Li6TiSi (space group R-3m) by DFT (r2SCAN) => volume of the unit cell (hexagonal axes) 805.0 Å³, number of formula units Z 6
Cd2SSe (space group P3m1) by LDA+U => volume of the unit cell 101.8 Å³, number of formula units Z 1, volume per atom 25.44 Å³
Sn3Zn4SeTe6 (space group C2/m) by DFT (PBEsol) => volume of the unit cell (Z = 2) 714.6 Å³
LiGaTiS4 (space group I-4) by DFT (r2SCAN) => volume of the unit cell 317.5 Å³, number of formula units Z 2
Ru2PdSi2 (space group P4/mbm) by r2SCAN+rVV10 => volume of the unit cell (10 atoms) 131.9 Å³
half-Heusler LaPtBi (space group F-43m) by PET-OMat-S (machine-learned potential) => volume of the unit cell (Z = 4) 338.5 Å³
Ge2ICl7 (space group Pm) by rev-vdW-DF2 => volume of the unit cell 317.5 Å³, number of formula units Z 1, volume per atom 31.75 Å³
PrCoSb2 (space group P4/nmm) by DFT (r2SCAN) => volume of the unit cell (Z = 2) 192.6 Å³
NaCuSi3S7 (space group P31) by DFT (r2SCAN) => volume of the unit cell 767.5 Å³, number of atoms in the cell 36
cubic CrN by DFT (PBE) => volume of the unit cell 70.08 Å³, number of atoms in the cell 8, volume per atom 8.760 Å³
In3Na5O4 (space group Pmm2) by revPBE => volume of the unit cell 236.7 Å³, number of atoms in the cell 12
B2NP (space group Cm) by PBE+D3(BJ) => volume of the unit cell 76.42 Å³, number of atoms in the cell 8, volume per atom 9.553 Å³
GeS2 (space group P42/nmc) by r2SCAN+rVV10 => volume of the unit cell (6 atoms) 133.0 Å³, volume per atom 22.16 Å³
Cs3LaAc2S6 (space group C2/m) by r2SCAN+rVV10 => volume of the unit cell 811.7 Å³, number of formula units Z 2, volume per atom 33.82 Å³
Pt2CuAg5 (space group I4/mmm) by DFT (r2SCAN) => volume of the unit cell (Z = 2) 255.9 Å³
Ta4Mo3Te14 (space group P-62c) by r2SCAN+rVV10 => volume of the unit cell (Z = 2) 1156 Å³